DFT results

Formula	Symmetry	Functional	Remark	Result
vanadium digermanide	I4/mmm	r2SCAN	-	total magnetic moment per formula unit 0.00 μB
LuCo3Be2	P6/mmm	PBE	-	magnetic moment per formula unit 2.25 μB
RaCaPb2F8	P4/mmm	r2SCAN	-	total magnetic moment 0.00 μB per formula unit
La2FeS4	P21/m	r2SCAN+rVV10	-	total magnetic moment per formula unit 0.00 μB
Nb2CN	P63/mmc	PBEsol	-	net moment 0.00 μB/formula unit
LiAlSi2O6	C222	r2SCAN+rVV10	-	total magnetic moment 0.00 μB/formula unit
La2CdH2	I4/mmm	rev-vdW-DF2	-	total magnetic moment per formula unit 0.00 μB
MnCoPdNi	Pmm2	PBE	another spin order may be lower	net magnetic moment 6.40 μB/formula unit
MnNiC2O6	R-3	PBEsol	-	net magnetic moment 3.0 μB per formula unit
UB2C	R-3m	LDA	other calculations of this phase find no net moment	magnetic moment 1.18 μB per formula unit
MgMnCo2Ag2	P21/m	PBEsol	another spin order may be lower	total spin moment per formula unit 4.94 μB
Ag2GaTe2Br	I-4m2	HSE06	-	magnetic moment 0.00 μB per formula unit
TaReGe	Ima2	r2SCAN	-	net moment 0.00 μB/formula unit
LuSc2Se6	P-3m1	r2SCAN+rVV10	-	magnetic moment 0.00 μB per formula unit
Fe2O(PO4)	C2/c	r2SCAN+U	-	magnetic moment 0.00 μB per formula unit
V4TlO8	P1	PBE+U	-	net magnetic moment 0.00 μB per formula unit
Ni2GeO4	Fd-3m	PBEsol0	other calculations of this phase find no net moment	magnetic moment 4.00 μB per formula unit
RbTlSeO3	P-3m1	r2SCAN	-	magnetic moment per formula unit 0.00 μB
LaMgSiB3	I4/mmm	r2SCAN	-	net magnetic moment 0.00 μB per formula unit
CrMn2Ni5	I4/mmm	PBEsol	doubtful; another spin order may be lower	total spin moment 5.27 μB/formula unit
magnesium hexafluorozirconate	R-3	r2SCAN+rVV10	-	net magnetic moment per f.u. 0.00 μB
Be2TaVP2	P-6m2	PBEsol	another spin order may be lower	magnetic moment 0.75 μB per formula unit
Ni6RuPt5	P4/mmm	r2SCAN	the magnetic order is undecided	total magnetic moment 4.96 μB/formula unit
MoNi3Rh3	P63/m	r2SCAN	-	total magnetic moment 2.55 μB per formula unit